| compound | space group | case | functional | remark | result |
|---|---|---|---|---|---|
| cubic diamond (carbon) | - | As_C–Hᵢ center | HSE | As_C–H_i(+2) is lower with its parts further apart | complex binding energy ((As_C–Hᵢ)•• formed from As_C• + Hᵢ•, energy cost of separating the pair) -1.16 eV |
| bixbyite In2O3 | Ia-3 | vacancy of In next to interstitial H | HSE | - | complex binding energy (Fermi energy at the conduction band edge, energy cost of separating the pair) 2.55 eV; complex binding energy (neutral defects, energy cost of separating the pair) 2.17 eV |
| baddeleyite-type hafnium oxide | - | Ba_Hf–N_O center | HSE | Ba_Hf–N_O(+4) may not be converged; the host may rearrange around Ba_Hf–N_O(+4); the host may rearrange around Ba_Hf(0) | complex binding energy ((Ba_Hf–N_O)•••• formed from Ba_Hf× + N_O••••, energy cost of separating the pair) 2.05 eV |
| InGaZnO₄ (IGZO) | P2/m | N_O–V_Ga center, an ordered alloy | r²SCAN | the host may rearrange around N_O–v_Ga(+4); N_O–v_Ga(+4) may not be converged; N_O(+4) may not be converged; the host may rearrange around v_Ga(0); v_Ga can rearrange into a lower defect | complex binding energy ((N_O–V_Ga)•••• formed from N_O•••• + V_Ga×, energy cost of separating the pair) 5.82 eV |
| beta-gallium oxide | - | S_O–Hᵢ center | HSE | - | complex binding energy (Fermi energy at mid-gap, energy cost of separating the pair) 0.00 eV; complex binding energy (Fermi energy at the conduction band edge, energy cost of separating the pair) 0.00 eV; complex binding energy (neutral defects, energy cost of separating the pair) 0.00 eV |
| 4H-SiC | P63mc | Mg on Si's site next to a vacancy of Si | HSE | Mg_Si–v_Si(0) can rearrange into a lower defect; Mg_Si–v_Si can rearrange into a lower defect; v_Si can rearrange into a lower defect | complex binding energy (neutral defects, energy cost of separating the pair) 1.21 eV |
| alpha-quartz silica | P3₂21 | As_Si–Zr_Si center | HSE | the host may rearrange around As_Si–Zr_Si(-1) | complex binding energy (Fermi energy at the conduction band edge, energy cost of separating the pair) 0.71 eV |